Computed values

Crystal; Space group; Functional; Result
beryllium oxide (10-10) [P63mc]/boron phosphate (100) [I-4]; -; r²SCAN+rVV10; "interface separation energy 0.394 J m⁻²; minimum distance across the interface d_min 1.87 Å; interfacial dipole 1.27 eV"
GaZnCa2; P4/mmm, no. 123; DFT (r2SCAN); "real part of the dielectric function at 633 nm -6.0; imaginary part of the dielectric constant at a wavelength of 633 nm 9.3"
TiS3; P21/m; HSE06+D3; maximum phonon frequency at Γ (simulation cell) 592.5 1/cm
Li8NpO6; R-3; DFT (r2SCAN); cell volume per atom 10 Å³/atom